Ca2RhSbO6 in P21/c
functional: r2SCAN
hull distance: 26 meV per atom
cohesive energy: 5.10 eV per atom
calculated density: 5.67 g/cc
formation energy per atom including spin-orbit coupling: -2.174 eV per atom

KYMnS$_3$ in Cmcm, #63
functional: r2SCAN+rVV10
hull distance: 38 meV per atom
cohesive energy: 4.79 eV per atom
calculated density: 3.15 g/cc

PaO(OH)Se in P21/m
functional: r2SCAN
electron effective mass m*: 8.60 mₑ

Hf$_3$Au$_2$In$_3$ in P-62m, #189
functional: r2SCAN
unscreened Drude plasma energy: 3.28 eV
lowest unscreened intraband plasma energy over electric-field directions: 2.52 eV
lowest bulk plasmon energy: 13.45 eV
−Re(ε)/Im(ε) at a wavelength of 633 nm: 0.26
solar absorptivity of the opaque material: 41 %
luminous transmittance T$_{lum}$ for a 10 nm thin film: 25 %

PdSeO$_3$ in C2/m, #12, hole carriers
functional: HSE06 with spin–orbit coupling
(S²σ/τ)_max at room temperature: 11 ×10¹⁰ W/(m K² s)
(S²σ/τ)_max at T = 600 K: 22 ×10¹⁰ W/(m K² s)
(S²σ/τ)_max at T = 900 K: 32 ×10¹⁰ W/(m K² s)

Rb3Tl2US6 in No. 12
functional: r2SCAN+rVV10
Rb 4p orbital occupancy per atom: 6.0
occupied Rb 4p band center relative to the Fermi level: -10.71 eV
Tl 6s orbital occupancy per atom: 1.7
occupied Tl 6s band center relative to the Fermi level: -4.07 eV
Tl 6p orbital occupancy per atom: 1.1
U 6d orbital occupancy per atom: 2.9

CuBiO$_2$ in P2$_1$/m, #11
functional: rev-vdW-DF2
speed of sound (shear waves, polycrystal): 1.646 km/s
Debye temperature Θ$_D$ from the average sound velocity: 216.2 K

Y$_3$AuS$_6$ in P-1, #2
functional: r2SCAN
stiffness matrix element C$_{44}$: 30.4 GPa
stiffness matrix element C$_{55}$: 34.4 GPa
stiffness matrix element C$_{66}$: 19.1 GPa
stiffness matrix element C$_{14}$: 0.9 GPa
stiffness matrix element C$_{15}$: 1.6 GPa
stiffness matrix element C$_{16}$: 7.3 GPa

BaS3 in P-421m
functional: r2SCAN+rVV10
principal EFG component V$_{zz}$ at the Ba site: -3.11 ×10²¹ V/m²
Ba quadrupolar asymmetry parameter η$_Q$: 0.00
magnitude of C$_Q$(Ba): 17.7 MHz
highest pure quadrupole resonance frequency of barium: 8.87 MHz

Cs4Y3ScSe8 in R-3m
functional: r2SCAN+rVV10
hull distance: 8 meV per atom
cohesive energy: 4.62 eV per atom
calculated density: 4.91 g/cc

CsSbCl$_6$ in R-3, #148
functional: r2SCAN+D3(BJ)-ATM
remark: without LO-TO splitting
ω$_{max}$(Γ): 326 cm-1

CsLiNd$_2$Se$_4$ in Cmcm, #63
functional: r2SCAN+rVV10
electron effective mass m*: 0.53 mₑ

Ta$_2$NbMo$_6$ in C2/m, #12
functional: HSE06
density of states within about 0.2 eV of the Fermi energy: 0.400 states/eV per atom

BaIn in Cmmm, #65
functional: r2SCAN
volume per atom: 37.8 Å³ per atom

ordered PtGa$_{0.75}$Al$_{0.25}$ in R3, #146
functional: r2SCAN
magnitude of C$_Q$(Al): 5.53 MHz
highest pure quadrupole resonance frequency of aluminum: 1.66 MHz

WAs$_2$ in C2/m, #12
functional: Eliashberg theory (on r2SCAN's linear response, with PBEsol's spin-orbit correction)
r2SCAN superconducting coherence length in the clean limit, including any spin-orbit correction: 240 nm
λ × mean-squared phonon energy from r2SCAN (SOC correction included, if any): 160 meV²
ω$_{log}$ (r2SCAN, with any SOC correction): 14.7 meV

C12H8N4Nd2O14 in C2/c
functional: r2SCAN+rVV10
remark: 4f levels left out
calculated energy band gap: 3.67 eV

trigonal Si$_3$N$_4$(10-10) on a hexagonal MoS$_2$(0001) substrate
functional: r2SCAN+rVV10 with HSE06 band edges
ΔE$_v$ (film relative to the substrate): 0.0710 eV
ΔE$_c$ (film relative to the substrate): 4.77 eV

GdAu$_2$ in I4/mmm, #139
functional: r2SCAN
stiffness matrix element C$_{11}$: 127 GPa
stiffness matrix element C$_{12}$: 80.7 GPa
stiffness matrix element C$_{13}$: 79.7 GPa
stiffness matrix element C$_{33}$: 197 GPa
stiffness matrix element C$_{44}$: 24.0 GPa
stiffness matrix element C$_{66}$: 63.8 GPa

CdGeN$_2$ in R3m, #160
functional: PET-OMat-S (machine-learned potential)
remark: doubtful: it includes the strain energy of another functional's geometry
E$_f$: 0.28 eV per atom

Rb2Li2ZrTe4 in C222
functional: r2SCAN+rVV10
electron effective mass along a: 0.78 mₑ
electron effective mass along [010]: 1.8 mₑ
electron effective mass along the c axis: 2.3 mₑ

Ag$_2$PbSnCl$_6$ in R3, #146, substitutional zinc on the silver site (site 2 of 2), 25% Zn-doped
functional: PBEsol
remark: doubtful
total spin moment per cell: 0.332 μ_B
largest local magnetic moment (spin contribution): 0.058 μ_B

WO$_3$ in P2$_1$2$_1$2$_1$, #19
functional: r2SCAN
hull distance: 0.0 meV per atom
cohesive energy: 6.44 eV per atom
calculated density: 7.24 g/cc
formation energy per atom including spin-orbit coupling: -2.298 eV per atom
lab value: WO3 (P21/c): cohesive energy = 2439.8 kJ/mol (atomisation enthalpy at 298 K), density = 7.16 g/cm³ (specific gravity); WO3 (monoclinic, P21/c): formation enthalpy = -2.184 eV/atom (298 K)

Hf4AsN4Te in P-6m2
functional: r2SCAN
calculated energy band gap: 0.00 eV